DFT results

formula; symmetry; method; result
monoclinic MgCrF5; C2/c; hybrid DFT (HSE06); size of the largest magnetic moment inside any chromium atomic sphere 2.40 μB
Zr3ZnAl2; P4/mmm; DFT (r2SCAN); "Zr-4d N(EF) per eV per Zr atom 1.43; Zn-3d N(EF) per eV per Zn atom 0.026; Al-3p N(EF) per eV per Al atom 0.30"